We ran r2SCAN on Al3PtRu2 in P4/mmm and found that its volume of the conventional unit cell (Z = 1) is 81.24 Å³.
When NbAl in I41/amd is calculated with RPBE, the volume of the conventional unit cell (8 atoms) is 137.5 Å³ and the volume per atom is 17.18 Å³.
We ran vdW-DF on OSSi2Sr6 in C2/m and found that its volume of the conventional unit cell (20 atoms) is 622.7 Å³.
We ran PET-OMat-S (machine-learned potential) on B8MoTaZr2 in Pmmm and found that its volume of the conventional unit cell is 115.4 Å³, its number of formula units Z is 1 and its volume per atom is 9.615 Å³.
We ran HSEsol on CaF2-type cobalt disilicide and found that its volume of the conventional unit cell (12 atoms) is 145.9 Å³ and its volume per atom is 12.16 Å³.
We ran r2SCAN+rVV10 on GeSi14C15 in Cm and found that its volume of the conventional unit cell is 624.0 Å³, its number of atoms in the cell is 60 and its volume per atom is 10.40 Å³.
We ran r2SCAN on Co5Fe11 in Pm-3m and found that its volume of the conventional unit cell (16 atoms) is 182.6 Å³.
When BrCsHgI2 in P2_1/m is calculated with r2SCAN, the volume of the conventional unit cell is 470.7 Å³ and the number of formula units Z is 2.
We ran r2SCAN on cubic indium(III) phosphide in F-43m and found that its volume of the conventional unit cell is 205.9 Å³, its number of atoms in the cell is 8 and its volume per atom is 25.73 Å³.
When B2 PdSc is calculated with BLYP, the volume of the conventional unit cell is 37.64 Å³ and the number of formula units Z is 1.
When CdF11NaZr2 in C2/m is calculated with r2SCAN, the volume of the conventional unit cell is 461.1 Å³ and the number of formula units Z is 2.
We ran HSE03 on Y2TeS in R3m and found that its volume of the conventional unit cell (hexagonal axes) is 296.4 Å³ and its number of formula units Z is 3.
When Mn3P4RuTi in C2/m is calculated with r2SCAN+rVV10, the volume of the conventional unit cell is 494.6 Å³ and the number of atoms in the cell is 36.
When MoN in P63/mmc is calculated with PET-OMAD-S (machine-learned potential), the volume of the conventional unit cell (8 atoms) is 78.51 Å³.
We ran r2SCAN+rVV10 on C8H5FeNO2S in P-1 and found that its volume of the conventional unit cell is 429.5 Å³ and its number of formula units Z is 2.
When C2LiLuN4 in C2/m is calculated with r2SCAN, the volume of the conventional unit cell is 195.8 Å³, the number of formula units Z is 2 and the volume per atom is 12.24 Å³.
We ran PET-OMAD-S (machine-learned potential) on tetragonal barium acetylide in I4/mmm and found that its volume of the conventional unit cell is 133.8 Å³ and its number of atoms in the cell is 6.
When AgTiZnZr in F-43m is calculated with r2SCAN, the volume of the conventional unit cell is 290.7 Å³, the number of formula units Z is 4 and the volume per atom is 18.17 Å³.
When zinc-blende aluminum arsenide is calculated with r2SCAN, the volume of the conventional unit cell is 183.1 Å³ and the number of atoms in the cell is 8.
We ran PBEsol+D3 on BiIO2Sr in Cmcm and found that its volume of the conventional unit cell (Z = 4) is 438.9 Å³ and its volume per atom is 21.95 Å³.
When CuLaMg11 in C2/m is calculated with r2SCAN, the volume of the conventional unit cell is 592.0 Å³, the number of formula units Z is 2 and the volume per atom is 22.77 Å³.
We ran PBE on CoFe6Ge6Ti4 in Im-3m and found that its volume of the conventional unit cell (34 atoms) is 454.2 Å³.
When Al4C5HfZr in R3m is calculated with PET-MAD-S 1.6 (machine-learned potential), the volume of the conventional unit cell (hexagonal axes, 33 atoms) is 393.5 Å³ and the volume per atom is 11.92 Å³.
We ran PET-OMat-S (machine-learned potential) on Ag3As2Ca3P in P-62c and found that its volume of the conventional unit cell (Z = 2) is 383.7 Å³ and its volume per atom is 21.31 Å³.
We ran MACE-MPA-0 (machine-learned potential) on anti-CdI2-type tungsten semicarbide and found that its volume of the conventional unit cell is 37.89 Å³ and its number of formula units Z is 1.
We ran PBEsol on Ag2CaMg4Sr in Pmm2 and found that its volume of the conventional unit cell is 203.1 Å³ and its number of formula units Z is 1.
We ran SevenNet-0 (machine-learned potential) on Ge2MnNiY in I-4m2 and found that its volume of the conventional unit cell (10 atoms) is 165.8 Å³.
When Rb2LiRhH6 in P-3m1 is calculated with PBEsol, the volume of the conventional unit cell is 148.2 Å³ and the number of atoms in the cell is 10.
We ran r2SCAN on AuSiAs in R3m and found that its volume of the conventional unit cell (hexagonal axes) is 203.8 Å³, its number of atoms in the cell is 9 and its volume per atom is 22.65 Å³.
When CoSi2Ta in Pmmm is calculated with r2SCAN, the volume of the conventional unit cell (4 atoms) is 51.96 Å³.
We ran MACE-MPA-0 (machine-learned potential) on Cd2Hg2S3Se in R3m and found that its volume of the conventional unit cell (hexagonal axes) is 664.0 Å³ and its number of formula units Z is 3.
When AlLa2Zn in Cmmm is calculated with PBEsol, the volume of the conventional unit cell (8 atoms) is 205.2 Å³.